First-principles data

HfZrNi4In2 in #187
functional: r²SCAN
formation energy relative to the convex hull: 40 meV/atom
atomisation energy per atom: 4.85 eV per atom
density of states at the Fermi level: 0.60 per eV per atom
γ_band: 11.36 mJ/(mol K²)
crystallographic density Dx: 9.66 g/cm3
spin-orbit-corrected formation energy per atom: -0.421 eV per atom

MoRh2Ni in #38
functional: PBEsol+DMFT
electronic specific-heat coefficient γ: 7.948 mJ/(mol K²)

Sc3As2Te in #194
functional: r²SCAN
formation energy relative to the convex hull: 0.0 meV/atom
atomisation energy per atom: 4.92 eV per atom
density of states at the Fermi level: 0.30 per eV per atom
γ_band: 4.20 mJ/(mol K²)
crystallographic density Dx: 5.18 g/cm3
spin-orbit-corrected formation energy per atom: -1.573 eV per atom

Y2IrZn16 in #160
functional: r²SCAN
formation energy relative to the convex hull: 14 meV/atom
atomisation energy per atom: 2.35 eV per atom
density of states at the Fermi level: 0.40 per eV per atom
γ_band: 17.7 mJ/(mol K²)
crystallographic density Dx: 8.02 g/cm3
spin-orbit-corrected formation energy per atom: -0.305 eV per atom

Pd2Cu2Zn7 in #44
functional: r²SCAN
formation energy relative to the convex hull: 58 meV/atom
atomisation energy per atom: 2.63 eV per atom
density of states at the Fermi level: 0.28 per eV per atom
γ_band: 7.2 mJ/(mol K²)
crystallographic density Dx: 8.67 g/cm3

Y6FeTe2 in #189
functional: r2SCAN+rVV10
formation energy relative to the convex hull: 28 meV/atom
atomisation energy per atom: 4.70 eV per atom
density of states at the Fermi level: 0.85 per eV per atom
γ_band: 18.00 mJ/(mol K²)
crystallographic density Dx: 5.78 g/cm3
spin-orbit-corrected formation energy per atom: -0.692 eV per atom

Ba8PdSn2 in #12
functional: r²SCAN
formation energy relative to the convex hull: 76 meV/atom
atomisation energy per atom: 2.92 eV per atom
density of states at the Fermi level: 0.65 per eV per atom
γ_band: 16.8 mJ/(mol K²)
crystallographic density Dx: 4.91 g/cm3
spin-orbit-corrected formation energy per atom: -0.473 eV per atom

vanadium diselenide (VSe2) in #187, atomically thin sheet, 2 layers
functional: PBEsol+DMFT
electronic specific-heat coefficient γ: 14.751 mJ/(mol K²)

Pd3Ag2Sn(001) in #10, 6.9 Å film
functional: PBEsol+DMFT
electronic specific-heat coefficient γ: 5.034 mJ/(mol K²)

CaAg3Zn8 in #156
functional: r²SCAN
formation energy relative to the convex hull: 72 meV/atom
atomisation energy per atom: 1.98 eV per atom
density of states at the Fermi level: 0.24 per eV per atom
γ_band: 6.8 mJ/(mol K²)
crystallographic density Dx: 7.63 g/cm3

ZnIn8 in #139
functional: r²SCAN
atomisation energy per atom: 2.25 eV per atom
density of states at the Fermi level: 0.34 per eV per atom
γ_band: 7.11 mJ/(mol K²)
crystallographic density Dx: 7.28 g/cm3

La3Fe2Ga9 in #71
functional: r²SCAN
formation energy relative to the convex hull: 111 meV/atom
atomisation energy per atom: 3.82 eV per atom
density of states at the Fermi level: 0.41 per eV per atom
γ_band: 13.6 mJ/(mol K²)
crystallographic density Dx: 7.01 g/cm3

Ni2CuAl(110) in #47, 4.1 Å film
functional: PBEsol+DMFT
electronic specific-heat coefficient γ: 6.960 mJ/(mol K²)

YAgOTe in #129
functional: r²SCAN
heat capacity at constant volume (50 K): 37.2 J/(mol K)
heat capacity at constant volume (100 K): 62.8 J/(mol K)
heat capacity at constant volume (200 K): 83.2 J/(mol K)
heat capacity at constant volume (298 K): 90.8 J/(mol K)
heat capacity at constant volume (600 K): 97.2 J/(mol K)
heat capacity at constant volume (1000 K): 98.8 J/(mol K)

Rh3Sn(10-10) in #194, 4.8 Å film
functional: PBEsol+DMFT
electronic specific-heat coefficient γ: 13.344 mJ/(mol K²)

melt-quenched amorphous Ge0.11Si0.11As0.3Te0.48
functional: r2SCAN+rVV10
remark: a learned potential made the glass
lattice vibrational entropy at 300 K: 5.10 k_B per atom
ZPE: 26.4 meV/atom

TiCo8 in I4/mmm
functional: PBEsol+DMFT
electronic specific-heat coefficient γ: 117.18 mJ/(mol K²)

VFe4Ni3 in #71
functional: r²SCAN
formation energy relative to the convex hull: 46 meV/atom
atomisation energy per atom: 4.75 eV per atom
density of states at the Fermi level: 0.48 per eV per atom
γ_band: 9.04 mJ/(mol K²)
crystallographic density Dx: 8.09 g/cm3

BaCuGa2 in #166
functional: r²SCAN
formation energy relative to the convex hull: 73 meV/atom
atomisation energy per atom: 3.26 eV per atom
density of states at the Fermi level: 0.64 per eV per atom
γ_band: 6.04 mJ/(mol K²)
crystallographic density Dx: 5.94 g/cm3

ordered Hg0.25Cd0.75Te in #121
functional: r2SCAN+rVV10
heat capacity at constant volume (50 K): 27.6 J/(mol K)
heat capacity at constant volume (100 K): 41.4 J/(mol K)
heat capacity at constant volume (200 K): 47.4 J/(mol K)
heat capacity at constant volume (298 K): 48.8 J/(mol K)
heat capacity at constant volume (600 K): 49.6 J/(mol K)
heat capacity at constant volume (1000 K): 49.8 J/(mol K)

Hf2AlGe3 in Amm2
functional: r²SCAN
formation energy relative to the convex hull: 0.0 meV/atom
atomisation energy per atom: 5.17 eV per atom
density of states at the Fermi level: 0.23 per eV per atom
γ_band: 3.24 mJ/(mol K²)
crystallographic density Dx: 9.44 g/cm3
spin-orbit-corrected formation energy per atom: -0.515 eV per atom

Mg8Sn2Bi in #12
functional: r²SCAN
formation energy relative to the convex hull: 118 meV/atom
atomisation energy per atom: 2.14 eV per atom
density of states at the Fermi level: 0.29 per eV per atom
γ_band: 7.6 mJ/(mol K²)
crystallographic density Dx: 4.08 g/cm3
spin-orbit-corrected formation energy per atom: -0.090 eV per atom

ZrNb2Rh5 in #55
functional: r²SCAN
formation energy relative to the convex hull: 86 meV/atom
atomisation energy per atom: 6.27 eV per atom
density of states at the Fermi level: 0.70 per eV per atom
γ_band: 13.20 mJ/(mol K²)
crystallographic density Dx: 10.45 g/cm3

Mn3Sn2 in #166
functional: r²SCAN
formation energy relative to the convex hull: 8 meV/atom
atomisation energy per atom: 3.29 eV per atom
density of states at the Fermi level: 0.67 per eV per atom
γ_band: 7.85 mJ/(mol K²)
crystallographic density Dx: 7.10 g/cm3
spin-orbit-corrected formation energy per atom: -0.053 eV per atom

Pd6AuSn2 in #12
functional: r²SCAN
formation energy relative to the convex hull: 58 meV/atom
atomisation energy per atom: 4.22 eV per atom
density of states at the Fermi level: 0.35 per eV per atom
γ_band: 7.38 mJ/(mol K²)
crystallographic density Dx: 12.13 g/cm3
spin-orbit-corrected formation energy per atom: -0.382 eV per atom

Td-niobium iridium tetratelluride (NbIrTe4) in #31
functional: r2SCAN+rVV10
formation energy relative to the convex hull: 0.0 meV/atom
atomisation energy per atom: 4.53 eV per atom
density of states at the Fermi level: 0.17 per eV per atom
γ_band: 2.40 mJ/(mol K²)
crystallographic density Dx: 8.28 g/cm3
spin-orbit-corrected formation energy per atom: -0.457 eV per atom

ScZrGa in #69
functional: r²SCAN
formation energy relative to the convex hull: 74 meV/atom
atomisation energy per atom: 4.65 eV per atom
density of states at the Fermi level: 0.89 per eV per atom
γ_band: 6.27 mJ/(mol K²)
crystallographic density Dx: 5.50 g/cm3

NiRh2Zn3 in #164
functional: r2SCAN, harmonic
r2SCAN ratio of the top to the bottom of the first phonon gap (1 if gapless): 1
E_ZPE (r2SCAN): 32.5 meV/atom
harmonic vibrational entropy at 298 K from r2SCAN: 189.6 J/(mol K)

Ti8NiSb2 in C2/m
functional: r²SCAN
formation energy relative to the convex hull: 79 meV/atom
atomisation energy per atom: 4.61 eV per atom
density of states at the Fermi level: 0.82 per eV per atom
γ_band: 21.2 mJ/(mol K²)
crystallographic density Dx: 6.09 g/cm3
spin-orbit-corrected formation energy per atom: -0.319 eV per atom

β-MoB in Cmcm
functional: r²SCAN
vibrational contribution to the entropy at 50 K: 0.8 J/(mol K)
vibrational contribution to the entropy at 100 K: 6.2 J/(mol K)
vibrational contribution to the entropy at 200 K: 20.4 J/(mol K)
vibrational contribution to the entropy at 298 K: 33.4 J/(mol K)
vibrational contribution to the entropy at 600 K: 62.6 J/(mol K)
vibrational contribution to the entropy at 1000 K: 86.8 J/(mol K)
experiment: MoB (tetragonal, I41/amd): standard entropy 25.3 J/(mol K) (298 K)

NbPd9Cu2 in #123
functional: r²SCAN
formation energy relative to the convex hull: 47 meV/atom
atomisation energy per atom: 4.46 eV per atom
density of states at the Fermi level: 0.93 per eV per atom
γ_band: 26.3 mJ/(mol K²)
crystallographic density Dx: 11.18 g/cm3

melt-quenched amorphous Bi0.64Ba0.36O1.32
functional: r2SCAN+rVV10
remark: a learned potential made the glass
lattice vibrational entropy at 300 K: 3.84 k_B per atom
ZPE: 44.5 meV/atom